Q: What does r2SCAN with HSE06 band edges give for rhodium substituting for tantalum in B-Ta2O5 (#15)?
A: The number of unpaired spins in charge state -2 is 0.00 and the number of unpaired spins in charge state -3 is 1.

Task: estimate the r2SCAN with HSE06 band edges result for aluminum substituting for silicon in BaSiF6 (#166) (remark: further charges may be stable).
Answer: number of unpaired spins in charge state 0 1 and number of unpaired spins in charge state -1 0.00

Q: What does r2SCAN with HSE06 band edges give for Nb vacancy in Nb3Sb2Te5 (I-43m) (remark: further charges may be stable)?
A: The number of unpaired spins in charge state +1 is 0.00, the number of unpaired spins in charge state 0 is 1, the number of unpaired spins in charge state -1 is 0.00 and the number of unpaired spins in charge state -2 is 1.

Q: What does r2SCAN+rVV10 with HSE06 band edges give for Te on Hg's site in HgCdTe2 (P3m1) (remark: further charges may be stable)?
A: The number of unpaired spins in charge state +2 is 0.00, the number of unpaired spins in charge state +1 is 1 and the number of unpaired spins in charge state 0 is 0.00.

Task: estimate the r2SCAN with HSE06 band edges result for nitrogen substituting for oxygen in Gd2S3-type Y2O3 (site 4c at 0.13 0.25 0.78).
Answer: number of unpaired spins in charge state +3 2, number of unpaired spins in charge state +2 1, number of unpaired spins in charge state +1 0.00, number of unpaired spins in charge state 0 1 and number of unpaired spins in charge state -1 0.00

Task: estimate the r2SCAN+rVV10 with HSE06 band edges result for V on Sn's site in Ag2CdSnS4 (I-42m).
Answer: number of unpaired spins in charge state +1 0.00, number of unpaired spins in charge state 0 1 and number of unpaired spins in charge state -1 2

Task: estimate the r2SCAN+rVV10 with HSE06 band edges result for a lithium vacancy in NaLi2CuBr4 (#121) (remark: further charges may be stable).
Answer: number of unpaired spins in charge state 0 1 and number of unpaired spins in charge state -1 0.00

Task: estimate the r2SCAN+rVV10 with HSE06 band edges result for a substitutional bromine dopant in Te-I.
Answer: number of unpaired spins in charge state +1 0.00, number of unpaired spins in charge state 0 1 and number of unpaired spins in charge state -1 0.00